{"compound": "trigonal CdHgS₂", "space_group": "P3m1", "method": "MACE-MPA-0 (machine-learned potential)", "unit cell volume [Å³]": 106.9, "number of formula units Z": 1}
{"compound": "2H-tungsten(IV) selenide", "method": "DFT (LDA)", "unit cell volume (6 atoms) [Å³]": 117.2, "volume per atom [Å³]": 19.54}
{"compound": "cubic ZrMnNi₄", "space_group": "F-43m", "method": "DFT (r2SCAN)", "unit cell volume [Å³]": 307.2, "number of atoms in the cell": 24, "volume per atom [Å³]": 12.80}
{"compound": "orthorhombic Mg₂GaSi", "space_group": "Amm2", "method": "TM", "remark": "doubtful: the cell isn't fully relaxed", "unit cell volume (Z = 2) [Å³]": 149.8}
{"compound": "Sc2AlNbO7", "space_group": "Cm", "method": "DFT-PBEsol", "unit cell volume (Z = 2) [Å³]": 285.7}
{"compound": "tetragonal YPt₂Cu", "space_group": "P4/mmm", "method": "DFT (r2SCAN)", "unit cell volume [Å³]": 66.76, "number of formula units Z": 1}
{"compound": "CuInGeSe4", "space_group": "I-4", "method": "r2SCAN+rVV10", "unit cell volume (14 atoms) [Å³]": 351.8, "volume per atom [Å³]": 25.13}
{"compound": "rhombohedral MnHfO₃", "space_group": "R-3", "method": "DFT-PBE", "unit cell volume (hexagonal axes, 30 atoms) [Å³]": 369.0}